r2SCAN meta-GGA run on Mg2MnAl3S8 (space group R-3m) finished: Drude plasma energy ħΩ_p = 1.14 eV, vF,rms = 2.67 ×10⁵ m/s, interconnect figure of merit ρλ = 108 ×10⁻¹⁶ Ω m², lowest plasma frequency ωp = 0.93 eV, max. plasma freq. = 1.48 eV, ρ × λ (best axis) = 68.1 ×10⁻¹⁶ Ω m²
r2SCAN meta-GGA run on orthorhombic Rh5NiZr2 (space group Pbam) finished: Drude plasma energy ħΩ_p = 4.68 eV, vF,rms = 4.00 ×10⁵ m/s, interconnect figure of merit ρλ = 9.74 ×10⁻¹⁶ Ω m², lowest plasma frequency ωp = 4.24 eV, max. plasma freq. = 5.06 eV, ρ × λ (best axis) = 8.67 ×10⁻¹⁶ Ω m²
r2SCAN meta-GGA run on NdRu2Si2 (space group I4/mmm) finished: Drude plasma energy ħΩ_p = 4.74 eV, vF,rms = 6.04 ×10⁵ m/s, interconnect figure of merit ρλ = 14.1 ×10⁻¹⁶ Ω m², lowest plasma frequency ωp = 4.01 eV, max. plasma freq. = 5.94 eV, ρ × λ (best axis) = 9.65 ×10⁻¹⁶ Ω m²
r2SCAN+rVV10 run on Cs2Pd2ThTe4 (space group C2/m) finished: Drude plasma energy ħΩ_p = 1.62 eV, vF,rms = 3.05 ×10⁵ m/s, interconnect figure of merit ρλ = 59.7 ×10⁻¹⁶ Ω m², lowest plasma frequency ωp = 0.39 eV, max. plasma freq. = 2.60 eV, ρ × λ (best axis) = 23.9 ×10⁻¹⁶ Ω m²
r2SCAN meta-GGA run on Ag3GeF8 (space group C222) finished: Drude plasma energy ħΩ_p = 0.64 eV, vF,rms = 0.76 ×10⁵ m/s, interconnect figure of merit ρλ = 111 ×10⁻¹⁶ Ω m², lowest plasma frequency ωp = 0.21 eV, max. plasma freq. = 0.87 eV, ρ × λ (best axis) = 74.6 ×10⁻¹⁶ Ω m²
r2SCAN meta-GGA run on orthorhombic InAuCa4N2 (space group Amm2) finished: Drude plasma energy ħΩ_p = 2.16 eV, vF,rms = 4.00 ×10⁵ m/s, interconnect figure of merit ρλ = 51.5 ×10⁻¹⁶ Ω m², lowest plasma frequency ωp = 0.48 eV, max. plasma freq. = 3.01 eV, ρ × λ (best axis) = 31.1 ×10⁻¹⁶ Ω m²
r2SCAN meta-GGA run on tetragonal triuranium silicide finished: Drude plasma energy ħΩ_p = 3.35 eV, vF,rms = 2.34 ×10⁵ m/s, interconnect figure of merit ρλ = 11.6 ×10⁻¹⁶ Ω m², lowest plasma frequency ωp = 3.15 eV, max. plasma freq. = 3.72 eV, ρ × λ (best axis) = 9.74 ×10⁻¹⁶ Ω m²
r2SCAN meta-GGA run on monoclinic Ir2Ca2Ge (space group C2/c) finished: Drude plasma energy ħΩ_p = 2.12 eV, vF,rms = 4.61 ×10⁵ m/s, interconnect figure of merit ρλ = 56.7 ×10⁻¹⁶ Ω m², lowest plasma frequency ωp = 1.15 eV, max. plasma freq. = 3.07 eV, ρ × λ (best axis) = 29.0 ×10⁻¹⁶ Ω m²
r2SCAN+rVV10 run on Y4SnAsTe2 (space group P2/m) finished: Drude plasma energy ħΩ_p = 3.47 eV, vF,rms = 7.10 ×10⁵ m/s, interconnect figure of merit ρλ = 29.1 ×10⁻¹⁶ Ω m², lowest plasma frequency ωp = 3.29 eV, max. plasma freq. = 3.59 eV, ρ × λ (best axis) = 27.3 ×10⁻¹⁶ Ω m²
r2SCAN meta-GGA run on GaTi4C3 MAX phase finished: Drude plasma energy ħΩ_p = 3.13 eV, vF,rms = 4.58 ×10⁵ m/s, interconnect figure of merit ρλ = 23.3 ×10⁻¹⁶ Ω m², lowest plasma frequency ωp = 1.64 eV, max. plasma freq. = 3.66 eV, ρ × λ (best axis) = 17.2 ×10⁻¹⁶ Ω m²
r2SCAN meta-GGA run on trigonal In2Sc4CN (space group P-3m1) finished: Drude plasma energy ħΩ_p = 4.05 eV, vF,rms = 5.10 ×10⁵ m/s, interconnect figure of merit ρλ = 17.9 ×10⁻¹⁶ Ω m², lowest plasma frequency ωp = 0.75 eV, max. plasma freq. = 4.93 eV, ρ × λ (best axis) = 12.1 ×10⁻¹⁶ Ω m²
r2SCAN meta-GGA run on Mg3Co4Si4 (space group I-43m) finished: Drude plasma energy ħΩ_p = 3.40 eV, vF,rms = 4.03 ×10⁵ m/s, interconnect figure of merit ρλ = 17.5 ×10⁻¹⁶ Ω m²
r2SCAN meta-GGA run on MoCo2Rh (space group Ama2) finished: Drude plasma energy ħΩ_p = 2.45 eV, vF,rms = 2.19 ×10⁵ m/s, interconnect figure of merit ρλ = 21.3 ×10⁻¹⁶ Ω m², lowest plasma frequency ωp = 2.18 eV, max. plasma freq. = 2.72 eV, ρ × λ (best axis) = 17.0 ×10⁻¹⁶ Ω m²
r2SCAN meta-GGA run on LaRhSi (space group P213) finished: Drude plasma energy ħΩ_p = 2.23 eV, vF,rms = 3.71 ×10⁵ m/s, interconnect figure of merit ρλ = 37.9 ×10⁻¹⁶ Ω m²
r2SCAN meta-GGA run on CuAgGa4 (space group P4/mmm) finished: Drude plasma energy ħΩ_p = 7.21 eV, vF,rms = 11.3 ×10⁵ m/s, interconnect figure of merit ρλ = 11.1 ×10⁻¹⁶ Ω m², lowest plasma frequency ωp = 6.26 eV, max. plasma freq. = 7.65 eV, ρ × λ (best axis) = 9.96 ×10⁻¹⁶ Ω m²
r2SCAN meta-GGA run on tetragonal Pt3PdCa2As4 (space group P-4m2) finished: Drude plasma energy ħΩ_p = 3.94 eV, vF,rms = 4.93 ×10⁵ m/s, interconnect figure of merit ρλ = 18.1 ×10⁻¹⁶ Ω m², lowest plasma frequency ωp = 3.24 eV, max. plasma freq. = 4.25 eV, ρ × λ (best axis) = 15.4 ×10⁻¹⁶ Ω m²
r2SCAN meta-GGA run on tetragonal Pt5Rh4V4 (space group I4/m) finished: Drude plasma energy ħΩ_p = 2.80 eV, vF,rms = 2.41 ×10⁵ m/s, interconnect figure of merit ρλ = 16.2 ×10⁻¹⁶ Ω m², lowest plasma frequency ωp = 2.36 eV, max. plasma freq. = 3.51 eV, ρ × λ (best axis) = 10.5 ×10⁻¹⁶ Ω m²
r2SCAN meta-GGA run on Co2FeGe (space group P4/mmm) finished: Drude plasma energy ħΩ_p = 5.23 eV, vF,rms = 7.19 ×10⁵ m/s, interconnect figure of merit ρλ = 14.7 ×10⁻¹⁶ Ω m², lowest plasma frequency ωp = 5.19 eV, max. plasma freq. = 5.30 eV, ρ × λ (best axis) = 13.3 ×10⁻¹⁶ Ω m²
r2SCAN+rVV10 run on monoclinic AgRuSb6 (space group C2/m) finished: Drude plasma energy ħΩ_p = 2.11 eV, vF,rms = 3.13 ×10⁵ m/s, interconnect figure of merit ρλ = 38.6 ×10⁻¹⁶ Ω m², lowest plasma frequency ωp = 1.75 eV, max. plasma freq. = 2.43 eV, ρ × λ (best axis) = 30.0 ×10⁻¹⁶ Ω m²
r2SCAN meta-GGA run on LaFe2Ga2C (space group P4/mmm) finished: Drude plasma energy ħΩ_p = 2.56 eV, vF,rms = 3.04 ×10⁵ m/s, interconnect figure of merit ρλ = 26.0 ×10⁻¹⁶ Ω m², lowest plasma frequency ωp = 1.95 eV, max. plasma freq. = 2.82 eV, ρ × λ (best axis) = 22.8 ×10⁻¹⁶ Ω m²
r2SCAN meta-GGA run on orthorhombic Al4CuRhSc2 (space group Amm2) finished: Drude plasma energy ħΩ_p = 3.71 eV, vF,rms = 4.56 ×10⁵ m/s, interconnect figure of merit ρλ = 17.8 ×10⁻¹⁶ Ω m², lowest plasma frequency ωp = 2.63 eV, max. plasma freq. = 4.71 eV, ρ × λ (best axis) = 11.9 ×10⁻¹⁶ Ω m²
r2SCAN meta-GGA run on Pt2TiAl (space group C2/m) finished: Drude plasma energy ħΩ_p = 4.10 eV, vF,rms = 5.26 ×10⁵ m/s, interconnect figure of merit ρλ = 16.7 ×10⁻¹⁶ Ω m², lowest plasma frequency ωp = 1.95 eV, max. plasma freq. = 5.98 eV, ρ × λ (best axis) = 8.53 ×10⁻¹⁶ Ω m²
r2SCAN meta-GGA run on orthorhombic RuTa4C2 (space group Cmcm) finished: Drude plasma energy ħΩ_p = 3.92 eV, vF,rms = 4.36 ×10⁵ m/s, interconnect figure of merit ρλ = 14.9 ×10⁻¹⁶ Ω m², lowest plasma frequency ωp = 3.29 eV, max. plasma freq. = 4.37 eV, ρ × λ (best axis) = 12.5 ×10⁻¹⁶ Ω m²
r2SCAN meta-GGA run on NbCo3In2 (space group P4/mmm) finished: Drude plasma energy ħΩ_p = 3.05 eV, vF,rms = 3.45 ×10⁵ m/s, interconnect figure of merit ρλ = 19.8 ×10⁻¹⁶ Ω m², lowest plasma frequency ωp = 1.64 eV, max. plasma freq. = 3.55 eV, ρ × λ (best axis) = 14.5 ×10⁻¹⁶ Ω m²